{"compound": "BaV3O8", "space_group": "P21/m", "method": "DFT (r2SCAN)", "fraction of the positive contribution to thermal expansion canceled by modes with negative Grüneisen parameters at 300 K (r2SCAN) [%]": 1, "orientationally averaged coefficient of linear thermal expansion αL at 300 K from fully quasiharmonic r²SCAN calculations [ppm/°C]": 10.1, "r2SCAN-calculated strength of the thermoelastic relaxation at 300 K [parts per thousand]": 7.34}